VW2S4 (C2/m) | WC (remark: another spin order may be lower) | magnetic moment: 2.73 μB per formula unit
LuFeZn4 (F-43m) | rMS-RPBEl (remark: another spin order may be lower) | magnetic moment: 1.01 μB/formula unit
VSn2S2Se4 (P3m1) | DFT-HSE06 (remark: another spin order may be lower) | total magnetic moment per formula unit: 1.04 μB
NiCu2Pt (F-43m) | DFT-PBEsol | magnetic moment: 0.47 μB per formula unit